| formula | symmetry | system | method | remark | result |
|---|---|---|---|---|---|
| NiSrSeO6 | P312 | - | MACE-MPA-0 (machine-learned potential) | - | VRH shear modulus G 43.20 GPa; isotropic Young's modulus in the Voigt–Reuss–Hill (VRH) scheme 113.7 GPa; c11 211.4 GPa; c12 90.89 GPa; c13 52.71 GPa; c33 142.2 GPa |
| TaTi2YO8 | I-4m2 | - | PET-OMat-S+D3(BJ) (machine-learned potential) | - | VRH shear modulus G 55.46 GPa; isotropic Young's modulus in the Voigt–Reuss–Hill (VRH) scheme 151.6 GPa; c11 327.7 GPa; c12 92.86 GPa; c13 124.1 GPa; c33 380.3 GPa |
| ZnNaSeH | R-3m | - | PET-OMAD-S (machine-learned potential) | - | VRH shear modulus G 19.13 GPa; isotropic Young's modulus in the Voigt–Reuss–Hill (VRH) scheme 48.27 GPa; c11 76.13 GPa; c12 27.41 GPa; c13 19.71 GPa; c33 38.27 GPa |
| Ni2AuAl5 | P2 | - | EAM (force field) | - | VRH shear modulus G 37.22 GPa; isotropic Young's modulus in the Voigt–Reuss–Hill (VRH) scheme 99.44 GPa; isotropic Poisson ratio (VRH) 0.336; aggregate compressional wave velocity VP 4.997 km/s; transverse sound velocity vt of the polycrystalline aggregate 2.484 km/s; ΘD (elastic) 333.1 K |
| Mg3Cu2Rh | P4/mmm | - | MACE-MPA-0 (machine-learned potential) | - | VRH shear modulus G 39.30 GPa; isotropic Young's modulus in the Voigt–Reuss–Hill (VRH) scheme 100.5 GPa; c11 109.8 GPa; c12 59.00 GPa; c13 61.92 GPa; c33 96.87 GPa |
| ZrCaSiGeO7 | P1 | - | DFT-PBEsol | - | VRH shear modulus G 57.48 GPa; isotropic Young's modulus in the Voigt–Reuss–Hill (VRH) scheme 151.1 GPa; maximum phonon frequency at Γ (simulation cell) 923.4 cm-1; isotropic Poisson ratio (VRH) 0.315; aggregate compressional wave velocity VP 7.273 km/s; transverse sound velocity vt of the polycrystalline aggregate 3.782 km/s |
| SrCa2Ga | P4/mmm | - | PET-OMat-S (machine-learned potential) | - | VRH shear modulus G 13.40 GPa; isotropic Young's modulus in the Voigt–Reuss–Hill (VRH) scheme 33.37 GPa; c11 40.99 GPa; c12 15.95 GPa; c13 12.73 GPa; c33 33.00 GPa |
| Cu3La | P63/mmc | - | PET-OMat-S (machine-learned potential) | - | VRH shear modulus G 16.29 GPa; isotropic Young's modulus in the Voigt–Reuss–Hill (VRH) scheme 45.49 GPa; c11 84.85 GPa; c12 72.03 GPa; c13 57.85 GPa; c33 117.7 GPa |
| SnTeSe4 | C2/m | - | rev-vdW-DF2 | - | VRH shear modulus G 16.37 GPa; isotropic Young's modulus in the Voigt–Reuss–Hill (VRH) scheme 41.74 GPa; isotropic Poisson ratio (VRH) 0.275 |
| AlPOSe3 | P1 | - | DFT-PBEsol | - | VRH shear modulus G 15.81 GPa; isotropic Young's modulus in the Voigt–Reuss–Hill (VRH) scheme 38.43 GPa; isotropic Poisson ratio (VRH) 0.215; aggregate compressional wave velocity VP 3.444 km/s; transverse sound velocity vt of the polycrystalline aggregate 2.074 km/s |
| Pt5Rh | P4/mmm | - | PET-MAD-S 1.6 (machine-learned potential) | - | VRH shear modulus G 47.69 GPa; isotropic Young's modulus in the Voigt–Reuss–Hill (VRH) scheme 133.5 GPa; c11 299.8 GPa; c12 173.1 GPa; c13 192.4 GPa; c33 275.0 GPa |
| Sr2ZnGa2 | C2/m | - | MACE-MPA-0 (machine-learned potential) | - | VRH shear modulus G 18.50 GPa; isotropic Young's modulus in the Voigt–Reuss–Hill (VRH) scheme 46.48 GPa; isotropic Poisson ratio (VRH) 0.257; aggregate compressional wave velocity VP 3.472 km/s; transverse sound velocity vt of the polycrystalline aggregate 1.987 km/s; ΘD (elastic) 219.2 K |
| Mg4GeTeSe4 | I4/m | - | PET-OMat-S (machine-learned potential) | - | VRH shear modulus G 35.69 GPa; isotropic Young's modulus in the Voigt–Reuss–Hill (VRH) scheme 87.64 GPa; c11 109.7 GPa; c12 32.48 GPa; c13 25.17 GPa; c33 99.19 GPa |
| Hg3Mg2S4Te | R3m | - | MACE-MPA-0 (machine-learned potential) | - | VRH shear modulus G 15.29 GPa; isotropic Young's modulus in the Voigt–Reuss–Hill (VRH) scheme 41.03 GPa; c11 66.72 GPa; c12 35.91 GPa; c13 27.76 GPa; c33 73.36 GPa |
| AlAu2Zr | P63/mmc | - | EAM (force field) | - | VRH shear modulus G 13.75 GPa; isotropic Young's modulus in the Voigt–Reuss–Hill (VRH) scheme 39.37 GPa; c11 105.3 GPa; c12 92.57 GPa; c13 76.65 GPa; c33 172.1 GPa |
| InMnAsSe | R3m | - | SevenNet-0 (machine-learned potential) | not the ground state | VRH shear modulus G 15.81 GPa; isotropic Young's modulus in the Voigt–Reuss–Hill (VRH) scheme 42.67 GPa; c11 74.11 GPa; c12 41.07 GPa; c13 31.47 GPa; c33 70.77 GPa |
| NiCoFe3 | R3m | - | EAM (force field) | not the ground state | VRH shear modulus G 41.25 GPa; isotropic Young's modulus in the Voigt–Reuss–Hill (VRH) scheme 112.7 GPa; c11 247.0 GPa; c12 103.8 GPa; c13 71.01 GPa; c33 270.8 GPa |
| TiScNa2S4 | P2/m | - | SevenNet-0 (machine-learned potential) | - | VRH shear modulus G 27.64 GPa; isotropic Young's modulus in the Voigt–Reuss–Hill (VRH) scheme 70.30 GPa; isotropic Poisson ratio (VRH) 0.272; aggregate compressional wave velocity VP 5.562 km/s; transverse sound velocity vt of the polycrystalline aggregate 3.114 km/s; ΘD (elastic) 383.8 K |
| SnMgPb2Se4 | P2/m | - | MACE-MPA-0 (machine-learned potential) | - | VRH shear modulus G 20.35 GPa; isotropic Young's modulus in the Voigt–Reuss–Hill (VRH) scheme 53.58 GPa; isotropic Poisson ratio (VRH) 0.316; aggregate compressional wave velocity VP 3.381 km/s; transverse sound velocity vt of the polycrystalline aggregate 1.752 km/s; ΘD (elastic) 193.8 K |
| Pt2Mg5 | C2/c | - | SevenNet-l3i5 (machine-learned potential) | - | VRH shear modulus G 13.11 GPa; isotropic Young's modulus in the Voigt–Reuss–Hill (VRH) scheme 36.51 GPa; isotropic Poisson ratio (VRH) 0.392; aggregate compressional wave velocity VP 3.452 km/s; transverse sound velocity vt of the polycrystalline aggregate 1.454 km/s; ΘD (elastic) 181.6 K |
| TaPt2 | Fd-3m | - | EAM (force field) | - | VRH shear modulus G 43.30 GPa; isotropic Young's modulus in the Voigt–Reuss–Hill (VRH) scheme 120.7 GPa; c11 235.3 GPa; c12 164.7 GPa; c44 49.64 GPa; isotropic Poisson ratio (VRH) 0.393 |
| B7N4As3 | I-4m2 | - | PET-OMat-S (machine-learned potential) | - | VRH shear modulus G 151.4 GPa; isotropic Young's modulus in the Voigt–Reuss–Hill (VRH) scheme 368.8 GPa; c11 401.2 GPa; c12 92.46 GPa; c13 140.8 GPa; c33 417.1 GPa |
| Ni7Rh | Fm-3m | - | PET-OMat-S (machine-learned potential) | - | VRH shear modulus G 95.09 GPa; isotropic Young's modulus in the Voigt–Reuss–Hill (VRH) scheme 246.3 GPa; c11 279.4 GPa; c12 160.8 GPa; c44 130.5 GPa; isotropic Poisson ratio (VRH) 0.295 |
| joséite-B (Bi4Te2S) | - | on the lattice of Sb4Te2S | rVV10 | - | VRH shear modulus G 22.45 GPa; isotropic Young's modulus in the Voigt–Reuss–Hill (VRH) scheme 58.96 GPa; c11 89.68 GPa; c12 35.40 GPa; c13 42.06 GPa; c33 61.16 GPa |